Simulation summary

Compound	Symmetry	experiment	Method	Result
tetragonal Ti<sub>8</sub>AlC<sub>4</sub>	I4/m, No. 87	-	r²SCAN	λ 0.36; share of the total EPC constant due to the three lowest-frequency phonon branches 15 %; critical temperature for superconductivity 0.20 K; T<sub>c</sub>^aniso 0.22 K; Tc (McMillan) 0.23 K; Allen–Dynes T<sub>c</sub> 0.23 K
half-Heusler MgPdSb	-	-	PBEsol+SOC	λ 0.34; share of the total EPC constant due to the three lowest-frequency phonon branches 52 %; critical temperature for superconductivity 0.00 K; T<sub>c</sub>^aniso 0.00 K; electronic specific heat coefficient γ including electron-phonon enhancement 3.9 mJ/(K² mol of formula units); N(E<sub>F</sub>) for both spins 0.41 per eV per atom
cubic Ni<sub>2</sub>ZrSn	Fm-3m, No. 225	-	PBEsol+SOC	λ 0.73; share of the total EPC constant due to the three lowest-frequency phonon branches 73 %; critical temperature for superconductivity 2.6 K; T<sub>c</sub>^aniso 2.6 K; Tc (McMillan) 2.9 K; Allen–Dynes T<sub>c</sub> 3.0 K
Ir2Si	Pnma	-	PBEsol+SOC	λ 0.43; share of the total EPC constant due to the three lowest-frequency phonon branches 13 %; critical temperature for superconductivity 0.48 K; T<sub>c</sub>^aniso 0.51 K; Tc (McMillan) 0.53 K; Allen–Dynes T<sub>c</sub> 0.54 K
HfAl4C4	P-3m1	-	r²SCAN	λ 0.26; share of the total EPC constant due to the three lowest-frequency phonon branches 23 %; critical temperature for superconductivity 0.00 K; T<sub>c</sub>^aniso 0.10 K; electronic specific heat coefficient γ including electron-phonon enhancement 2.3 mJ/(K² mol of formula units); N(E<sub>F</sub>) for both spins 0.09 per eV per atom
hexagonal Sc<sub>3</sub>PtAl<sub>3</sub>Ge<sub>2</sub>	P-62m, No. 189	-	r²SCAN	λ 0.61; share of the total EPC constant due to the three lowest-frequency phonon branches 27 %; critical temperature for superconductivity 3.3 K; T<sub>c</sub>^aniso 4.3 K; Tc (McMillan) 3.7 K; Allen–Dynes T<sub>c</sub> 3.8 K
cubic TaRu<sub>3</sub>	Pm-3m, No. 221	-	PBEsol+SOC	λ 0.72; share of the total EPC constant due to the three lowest-frequency phonon branches 31 %; critical temperature for superconductivity 5.4 K; T<sub>c</sub>^aniso 5.9 K; Tc (McMillan) 5.7 K; Allen–Dynes T<sub>c</sub> 5.9 K
orthorhombic ZrSn<sub>2</sub>	Fddd, No. 70	-	PBEsol+SOC	λ 0.26; share of the total EPC constant due to the three lowest-frequency phonon branches 22 %; critical temperature for superconductivity 0.00 K; T<sub>c</sub>^aniso 0.00 K; electronic specific heat coefficient γ including electron-phonon enhancement 3.1 mJ/(K² mol of formula units); N(E<sub>F</sub>) for both spins 0.35 per eV per atom
tetragonal Au<sub>4</sub>Al<sub>3</sub>	I4/mmm, No. 139	-	PBEsol+SOC	λ 0.32; share of the total EPC constant due to the three lowest-frequency phonon branches 58 %; critical temperature for superconductivity 0.00 K; T<sub>c</sub>^aniso 0.00 K; electronic specific heat coefficient γ including electron-phonon enhancement 3.1 mJ/(K² mol of formula units); N(E<sub>F</sub>) for both spins 0.14 per eV per atom
TmPd2Sn	Fm-3m	superconducting temperature = 1.77 K (D0_3 (BiF3 type))	r²SCAN	λ 0.97; share of the total EPC constant due to the three lowest-frequency phonon branches 73 %; superconducting transition temperature neglecting 4f magnetic moments 3.9 K; SC transition temperature including gap anisotropy in the absence of 4f moments 4.0 K; T<sub>c</sub> (McMillan, no 4f moments) 4.0 K; superconducting transition temperature from the Allen–Dynes equation without 4f moments 4.2 K
NiAs-type PdSb	-	superconducting temperature = 1.5 K (B8_1)	r²SCAN	λ 0.54; share of the total EPC constant due to the three lowest-frequency phonon branches 57 %; critical temperature for superconductivity 0.96 K; T<sub>c</sub>^aniso 1.2 K; Tc (McMillan) 1.1 K; Allen–Dynes T<sub>c</sub> 1.1 K
orthorhombic Ba<sub>4</sub>PtGa<sub>3</sub>	Pmm2, No. 25	-	PBEsol+SOC	λ 0.81; share of the total EPC constant due to the three lowest-frequency phonon branches 25 %; critical temperature for superconductivity 2.8 K; T<sub>c</sub>^aniso 2.8 K; Tc (McMillan) 2.9 K; Allen–Dynes T<sub>c</sub> 3.1 K
Pr3Ni4Ge4	Immm	-	r²SCAN	λ 0.55; share of the total EPC constant due to the three lowest-frequency phonon branches 23 %; superconducting transition temperature neglecting 4f magnetic moments 1.5 K; SC transition temperature including gap anisotropy in the absence of 4f moments 1.6 K; T<sub>c</sub> (McMillan, no 4f moments) 1.6 K; superconducting transition temperature from the Allen–Dynes equation without 4f moments 1.7 K
orthorhombic TaPt<sub>3</sub>	Pmmn, No. 59	-	r²SCAN	λ 0.44; share of the total EPC constant due to the three lowest-frequency phonon branches 23 %; critical temperature for superconductivity 0.49 K; T<sub>c</sub>^aniso 0.66 K; Tc (McMillan) 0.56 K; Allen–Dynes T<sub>c</sub> 0.57 K
L10 AgAu	P4/mmm	-	PBEsol+SOC	λ 0.16; share of the total EPC constant due to the three lowest-frequency phonon branches 66 %; critical temperature for superconductivity 0.00 K; T<sub>c</sub>^aniso 0.00 K; electronic specific heat coefficient γ including electron-phonon enhancement 1.5 mJ/(K² mol of formula units); N(E<sub>F</sub>) for both spins 0.28 per eV per atom
CrB-type YSi	Cmcm	-	r²SCAN	λ 0.26; share of the total EPC constant due to the three lowest-frequency phonon branches 34 %; critical temperature for superconductivity 0.00 K; T<sub>c</sub>^aniso 0.00 K; electronic specific heat coefficient γ including electron-phonon enhancement 2.8 mJ/(K² mol of formula units); N(E<sub>F</sub>) for both spins 0.47 per eV per atom
BaPtGe	P213	-	r²SCAN	λ 0.19; share of the total EPC constant due to the three lowest-frequency phonon branches 15 %; critical temperature for superconductivity 0.00 K; T<sub>c</sub>^aniso 0.00 K; electronic specific heat coefficient γ including electron-phonon enhancement 1.7 mJ/(K² mol of formula units); N(E<sub>F</sub>) for both spins 0.21 per eV per atom
tetragonal Ba<sub>2</sub>ZnGa<sub>4</sub>Al<sub>3</sub>	P-4m2, No. 115	-	r²SCAN	λ 0.38; share of the total EPC constant due to the three lowest-frequency phonon branches 19 %; critical temperature for superconductivity 0.15 K; T<sub>c</sub>^aniso 0.14 K; Tc (McMillan) 0.18 K; Allen–Dynes T<sub>c</sub> 0.18 K
orthorhombic Sc<sub>2</sub>Pt	Pnma, No. 62	-	PBEsol+SOC	λ 0.50; share of the total EPC constant due to the three lowest-frequency phonon branches 23 %; critical temperature for superconductivity 0.85 K; T<sub>c</sub>^aniso 0.98 K; Tc (McMillan) 1.0 K; Allen–Dynes T<sub>c</sub> 1.1 K
tetragonal HfGeSe	P4/nmm, No. 129	-	PBEsol+SOC	λ 0.14; share of the total EPC constant due to the three lowest-frequency phonon branches 18 %; critical temperature for superconductivity 0.00 K; T<sub>c</sub>^aniso 0.00 K; electronic specific heat coefficient γ including electron-phonon enhancement 1.1 mJ/(K² mol of formula units); N(E<sub>F</sub>) for both spins 0.13 per eV per atom
tetragonal Pt<sub>2</sub>CuAl	P4/mmm, No. 123	-	PBEsol+SOC	λ 0.17; share of the total EPC constant due to the three lowest-frequency phonon branches 61 %; critical temperature for superconductivity 0.00 K; T<sub>c</sub>^aniso 0.00 K; electronic specific heat coefficient γ including electron-phonon enhancement 2.1 mJ/(K² mol of formula units); N(E<sub>F</sub>) for both spins 0.19 per eV per atom
cubic ScRu<sub>3</sub>C	Pm-3m, No. 221	-	r²SCAN	λ 0.22; share of the total EPC constant due to the three lowest-frequency phonon branches 25 %; critical temperature for superconductivity 0.00 K; T<sub>c</sub>^aniso 0.00 K; electronic specific heat coefficient γ including electron-phonon enhancement 6.2 mJ/(K² mol of formula units); N(E<sub>F</sub>) for both spins 0.43 per eV per atom
vulcanite CuTe	Pmmn, No. 59	-	PBEsol+SOC	λ 0.55; share of the total EPC constant due to the three lowest-frequency phonon branches 65 %; critical temperature for superconductivity 0.63 K; T<sub>c</sub>^aniso 2.1 K; Tc (McMillan) 0.77 K; Allen–Dynes T<sub>c</sub> 0.79 K
tetragonal RhAuZn<sub>2</sub>	P4/mmm, No. 123	-	PBEsol+SOC	λ 0.15; share of the total EPC constant due to the three lowest-frequency phonon branches 47 %; critical temperature for superconductivity 0.00 K; T<sub>c</sub>^aniso 0.00 K; electronic specific heat coefficient γ including electron-phonon enhancement 2.0 mJ/(K² mol of formula units); N(E<sub>F</sub>) for both spins 0.19 per eV per atom